Simulation summary

Calculations on the orthorhombic YF3(111)/cubic ScAuSn(110) interface with r2SCAN+rVV10 yield a work of separation of 1.20 J/m2, a minimum atom–atom distance between film and substrate of 2.07 Å and an interfacial dipole energy of -0.94 eV.
Calculations on the cubic AuZn(100)/tetragonal TlAlF4(001) interface with r2SCAN+rVV10 (remark: this method failed a lab check: work of separation) yield a work of separation of 0.411 J/m2.
With r2SCAN+rVV10, we obtain for the CsCl-type TlCl(110)/rhombohedral Bi2Te3(0001) interface a work of separation of 0.28 J/m2, a minimum atom–atom distance between film and substrate of 3.53 Å and an interfacial dipole energy of 0.11 eV.
Calculations on Cmcm HfSi2(001) on Fm-3m Cu(100), fit 4 with r2SCAN+rVV10 yield a work of separation of 2.98 J/m2, a minimum atom–atom distance between film and substrate of 2.23 Å and a contact potential difference (CPD) of -0.211 eV.
Calculations on the tetragonal NbPd3(112)/orthorhombic ScAlN2(010) [wurtzite (10-10)] interface with r2SCAN+rVV10 (remark: this method failed a lab check: work of separation) yield a work of separation of 2.89 J/m2.
With r2SCAN+rVV10, we obtain for the SiC(110) (F-43m)/rhombohedral Bi2Se3(0001) interface a work of separation of 0.635 J/m2, a minimum atom–atom distance between film and substrate of 2.04 Å and an interfacial dipole energy of 0.399 eV.
Calculations on the hexagonal Hf(0001)/hexagonal TaS2(0001) interface, fit 2 with r2SCAN+rVV10 yield a work of separation of 4.54 J/m2, a minimum atom–atom distance between film and substrate of 2.61 Å and a contact potential difference (CPD) of -1.69 eV.
Calculations on Cd(0001)/MnP-type PtSi(011) with r2SCAN+rVV10 yield a work of separation of 1.42 J/m2, an effective work of adhesion min(W_sep, 2γ_metal) of 0.92 J/m2, a contact angle of 0 ° and an interlayer distance at the interface of 2.05 Å.